According to r2SCAN with spin–orbit coupling, electrons in C3H4AgN3 in Pna21 has a highest power factor over relaxation time (300 K) of 13 ×10¹⁰ W/(m K² s), a highest power factor over relaxation time (600 K) of 27 ×10¹⁰ W/(m K² s) and a highest power factor over relaxation time (900 K) of 34 ×10¹⁰ W/(m K² s).
According to r2SCAN, Ba2PbSi2O6(SO4) in Pnma has a shear modulus of 32 GPa and a Young's modulus of 82 GPa.